{"formula": "LiSiBO₄", "sg": "#82", "xc": "r²SCAN", "calculated density [g/cc]": 2.78, "energy of cohesion [eV atom⁻¹]": 6.08}